When P4/mmm MnIr(110) on P63mc CdS(10-10) is calculated with r2SCAN+rVV10, the shortest distance across is 2.33 Å and the interface dipole is -0.03 eV.
We ran r2SCAN on a (201̄)-oriented surface of TiAl₄O₈ (space group #12) and found that its surface energy is 1.1 J/m2.
When a substitutional vanadium impurity at the Zn site in Zn₂CdTe₃ (space group #9) (on the 4a site, fractional coordinates 0.0, 0.25, 0.5) is calculated with HSE06, the transition level above valence band (+1/0) is 0.59 eV and the transition level below conduction band (+1/0) is 1.43 eV.
We ran r2SCAN on Mg₄CsB₃N₆ (space group #2) and found that its net moment is 0.0 μB/atom.
When a native Cu interstitial in roquesite (InCuS₂) (in the growth environment that most promotes this defect) is calculated with r2SCAN with HSE06 band edges, the formation energy with Fermi level in mid gap is 1.17 eV.
When CuCo₄Ta (space group #216) is calculated with PET-OMat-S (machine-learned potential) (remark: without LO-TO splitting), the top optical phonon is 394 cm-1.
When TaNTe (space group R-3m) is calculated with HSE06, the theoretical band gap with spin-orbit coupling is 0.00 eV.
We ran r2SCAN+rVV10 on Cu₂Sr₃O₄Br₂ (space group #139) and found that its distance to the next valence band of its spin is 0.00 eV.
We ran r2SCAN+rVV10 on C₁₀H₂₀N₄O₄S (space group #2) and found that its mean Bader basin volume (C) is 7.0 Å³, its mean Bader basin volume (H) is 4.8 Å³, its mean Bader basin volume (O) is 17.2 Å³, its mean Bader basin volume (N) is 15.4 Å³ and its mean Bader basin volume (S) is 29.8 Å³.
When Sc4AsS4 (space group I4/m) is calculated with r2SCAN, the colour CIELAB (L*) is 62, the colour CIELAB (a*) is -5, the colour CIELAB (b*) is 1 and the colour CIELAB (C*) is 5.
When Ba2V3O9 (space group P21) is calculated with PBEsol+U, the electronic permittivity is 4.15, the ionic permittivity is 9.92, the refractive index is 2.04, the birefringence is 0.122, the reflectance below the gap is 0.117 and the electronic polarisability is 25.1 Å³ per formula unit.
We ran r2SCAN+SOC on SO3 (space group Ama2) and found that its valence spin splitting is 1 meV and its conduction spin splitting is 0.00 meV.
We ran r2SCAN with HSE06 band edges on a Mg vacancy in VMgBiO₅ (space group #14) (in the growth environment that most promotes this defect) (remark: further charges may be stable) and found that its formation energy with Fermi level at valence band top (charge +3) is 1.68 eV, its formation energy with Fermi level at valence band top (charge +2) is 2.26 eV, its formation energy with Fermi level at valence band top (charge +1) is 3.34 eV, its formation energy with Fermi level at valence band top (charge 0) is 4.60 eV, its formation energy with Fermi level at valence band top (charge -1) is 5.29 eV and its formation energy with Fermi level at valence band top (charge -2) is 6.71 eV.
We ran r2SCAN on Nb₂Zr₄C₅As (space group #194) and found that its density is 7.05 g/cm³, its energy above competing phases is 39 meV/atom, its cohesive energy is 7.30 eV/atom and its states at Fermi level is 0.44 per eV per atom.
We ran HSE06 on C6H24F2N12O10P2 (space group P1) and found that its theoretical least direct gap is 6.34 eV and its theoretical band gap with spin-orbit coupling is 6.30 eV.
We ran r2SCANh on orthorhombic GeS2 (space group Fdd2) and found that its energy of formation is -0.4 eV/atom. Measurements on GeS2 (phase not stated) find a formation enthalpy of -125.4 kJ/mol, or -0.4332 eV/atom (298 K).
We ran r2SCAN+rVV10 on Ba₂TeS (space group #194) (temp. 600 K) and found that its frequency below which heat is carried in 100 nm grains (50%) is 51 cm-1 and its frequency below which heat is carried in 100 nm grains (90%) is 92 cm-1.
We ran OFR2 on IrV (space group #63) and found that its density of states within about 0.2 eV of the Fermi level is 0.568 states/eV per atom.
We ran r2SCAN on Zr₂MgC (space group #194) and found that its mean Bader charge (Mg) is 0.72 e, its mean Bader charge (Zr) is 0.80 e and its mean Bader charge (C) is -2.31 e.
When a substitutional C impurity at the O site in brookite TiO₂ (space group #61) (8c site (0.18, 0.51, 0.35)) is calculated with DD-RSH-CAM (remark: further charges may be stable), the transition level above valence band (+4/-2) is 3.62 eV and the transition level below conduction band (+4/-2) is 1.06 eV.
We ran HSE06 on AlW₂V₃ (space group #123) and found that its density of states within about 0.2 eV of the Fermi level is 0.479 states/eV per atom.
When AgY₅S₈ (space group #82) is calculated with r2SCAN+SOC, the valence spin splitting is 0.00 meV and the conduction spin splitting is 0.00 meV.
We ran LDA on a (110)-oriented surface of Sn₆Au₃NiPd₂ (space group #12) (12.1 Å thick) (remark: doubtful: it includes the strain energy of another functional's geometry) and found that its surface energy is 1.1 J/m2.
We ran r2SCAN+SOC on C17H16N4S (space group P-1) and found that its r2SCAN gap with the coupling is 1.90 eV.
We ran r2SCAN on GaIn₄Rh₅ (space group #123) (remark: metallic, and in good metals electrons carry most of the heat) and found that its bulk over shear modulus is 2.61, its longitudinal sound speed is 4.96 km/s, its transverse sound speed is 2.50 km/s, its mean sound speed is 2.80 km/s, its Debye temperature is 332 K and its minimum lattice thermal conductivity is 0.88 W/(m K).
We ran r2SCAN on a (131)-oriented surface of Pt₅Fe (space group #65) (outermost layer Pt5Fe, subsurface Pt5Fe) and found that its surface energy is 1.8 J/m2.
When BeNa₂Se₂ (space group #72) is calculated with r2SCAN, the bulk modulus is 34 GPa.
We ran r2SCAN+D3(BJ)-ATM on Rh₂CuYC (space group #123) and found that its energy of formation is -0.3 eV/atom.
We ran r2SCAN on AlAg₂La₃ (space group #123) and found that its states at the Fermi level per eV per atom of its element (La 5d) is 1.23, its states at the Fermi level per eV per atom of its element (La 4f) is 0.11, its states at the Fermi level per eV per atom of its element (Ag 4d) is 0.094 and its states at the Fermi level per eV per atom of its element (Al 3p) is 0.32.
When CuK₄RbSb₂ (space group #166) is calculated with PBEsol, the energy of formation is -0.4 eV/atom.
When GaSr₂Si (space group #11) is calculated with r2SCAN, the colour CIELAB (L*) is 71, the colour CIELAB (a*) is 5, the colour CIELAB (b*) is -1 and the colour CIELAB (C*) is 5.
When RuRhBaO₆ (space group #149) is calculated with r2SCAN, the electrons per atom (filled shells, O 2p) is 4.9 and the band centre from the valence band top (filled shells, O 2p) is -3.68 eV.